We ran r²SCAN on Sr₃Pd₃In (Cmcm) and found that its Re εr at 633 nm wavelength is -4.8 and its Im(ε) at 633 nm is 9.4.